Simulation summary

| Compound | Symmetry | Method | Conventional cell volume (20 atoms) [Å³] | Volume per atom [Å³] |
|---|---|---|---|---|
| BiMoN3 | Ama2, No. 40 | GGA-PBEsol | 306.8 | 15.34 |